DFT results

| crystal | space group | system | method | remark | result |
|---|---|---|---|---|---|
| CdAl$_{2}$GeO$_{6}$ | C2/c, No. 15 | - | r²SCAN | - | conduction-band effective mass 0.39 m_0 |
| Sc2InAlN4 | R-3m | - | GGA-PBEsol | - | lowest zone-center optical phonon frequency (negative if imaginary) 117.8 cm^-1; mean high-frequency relative permittivity 8.518; isotropically averaged refractive index n(λ → ∞) 2.919; signed birefringence (n$_{ε}$ − n$_{ω}$) -0.038 |
| UBN | Cmcm | - | r²SCAN | - | enthalpy of formation -1.22 eV atom⁻¹ |
| Mg-Cd-Sc-Al compound MgCd$_{2}$Sc$_{6}$Al$_{3}$ | C2/m, No. 12 | - | r²SCAN | - | bulk modulus B 74 GPa |
| Y-Hf-Pd-Cu compound YHfPdCu | F$\bar{4}$3m, No. 216 | - | GGA-PBEsol | - | computed VBM–CBM gap 0.00 eV |
| SnGe7C2 | I-4m2 | - | r²SCAN | - | lowest zone-center optical phonon frequency (negative if imaginary) 42.95 cm^-1 |
| a-Fe$_{0.82}$Co$_{0.08}$B$_{0.1}$ | - | - | r²SCAN | a learned potential made the glass | density 7.58 g cm⁻³ |
| Pd-Au compound Pd$_{4}$Au$_{3}$ | R$\bar{3}$m, No. 166 | - | r²SCAN | - | density 14.99 g cm⁻³; ΔE vs. competing phases 82 meV per atom; atomization energy per atom 3.82 eV atom⁻¹; DOS at E$_{F}$ 0.90 per eV per atom |
| C54 TiGe2 | Fddd | - | r²SCAN | - | shear modulus 92 GPa; Young's modulus 221 GPa |
| lanthanum molybdenum nitride (La$_{2}$MoN$_{4}$) | P2$_{1}$/c, No. 14 | - | r²SCAN | - | conduction-band effective mass 1.50 m_0 |
| Sc$_{4}$Nb$_{6}$Ge$_{5}$As | Cm, No. 8 | near pair | HSE06 | doubtful: it includes the strain energy of another functional's geometry | energy of the pair relative to the two isolated defects -0.172 eV |
| Na$_{6}$FeBr$_{2}$Cl$_{6}$ | Fm$\bar{3}$m, No. 225 | - | r2SCAN+U+rVV10 | - | mean atomic spin moment of iron including its induced spin density 4 Bohr magnetons |